First-principles data

PbBi<sub>2</sub>Ta<sub>2</sub>O<sub>9</sub> (No. 63)
functional: r2SCAN
average Bader volume per Pb atom: 18.2 Å^3
average Bader volume per Bi atom: 19.2 Å^3
average Bader volume per Ta atom: 9.0 Å^3
average Bader volume per O atom: 13.1 Å^3

Ca<sub>3</sub>Th<sub>2</sub>ZrP<sub>6</sub> (No. 12)
functional: r2SCAN
average Bader volume per Ca atom: 13.9 Å^3
average Bader volume per Th atom: 21.7 Å^3
average Bader volume per Zr atom: 14.4 Å^3
average Bader volume per P atom: 32.0 Å^3

ThMoTe<sub>2</sub>O<sub>9</sub> (No. 15)
functional: r2SCAN
average Bader volume per Th atom: 17.2 Å^3
average Bader volume per Mo atom: 10.7 Å^3
average Bader volume per Te atom: 17.6 Å^3
average Bader volume per O atom: 14.7 Å^3

C14H12N2O10Pd (P-1)
functional: r2SCAN+rVV10
average Bader volume per N atom: 11.6 Å^3
average Bader volume per H atom: 3.8 Å^3
average Bader volume per Pd atom: 19.8 Å^3
average Bader volume per C atom: 8.2 Å^3
average Bader volume per O atom: 17.0 Å^3

half-Heusler NbCoSb (No. 216)
functional: r2SCAN
average Bader volume per Nb atom: 15.5 Å^3
average Bader volume per Co atom: 13.9 Å^3
average Bader volume per Sb atom: 23.2 Å^3

KTP-type RbTiO(PO<sub>4</sub>)
functional: r2SCAN
average Bader volume per Rb atom: 25.3 Å^3
average Bader volume per Ti atom: 7.0 Å^3
average Bader volume per P atom: 2.8 Å^3
average Bader volume per O atom: 15.2 Å^3

Hf5TaRu4 (P4/mmm)
functional: r2SCAN
average Bader volume per Hf atom: 13.5 Å^3
average Bader volume per Ta atom: 22.8 Å^3
average Bader volume per Ru atom: 21.1 Å^3

RbTl<sub>2</sub>PaF<sub>8</sub> (No. 119)
functional: r2SCAN
average Bader volume per Rb atom: 25.2 Å^3
average Bader volume per Tl atom: 29.8 Å^3
average Bader volume per Pa atom: 14.9 Å^3
average Bader volume per F atom: 15.4 Å^3

Au<sub>4</sub>BrCl<sub>3</sub> (No. 35)
functional: r2SCAN+rVV10
average Bader volume per Au atom: 23.1 Å^3
average Bader volume per Br atom: 30.5 Å^3
average Bader volume per Cl atom: 25.7 Å^3

SrMn<sub>6</sub>O<sub>12</sub> (No. 12)
functional: r2SCAN+U
average Bader volume per Sr atom: 19.1 Å^3
average Bader volume per Mn atom: 6.9 Å^3
average Bader volume per O atom: 12.1 Å^3

NaCaRuCl<sub>6</sub> (No. 163)
functional: r2SCAN+rVV10
average Bader volume per Na atom: 9.3 Å^3
average Bader volume per Ca atom: 13.1 Å^3
average Bader volume per Ru atom: 13.5 Å^3
average Bader volume per Cl atom: 30.3 Å^3

Sn<sub>2</sub>Se<sub>3</sub>S (No. 6)
functional: r2SCAN+rVV10
average Bader volume per Sn atom: 16.1 Å^3
average Bader volume per Se atom: 30.8 Å^3
average Bader volume per S atom: 28.5 Å^3